Compound, Symmetry, Case, Functional, Ir Mössbauer isomer shift with respect to iridium metal [mm/s]
Ta3V3Ir2, R32, Ir-193 Moessbauer spectrometry, DFT (r2SCAN), 1.87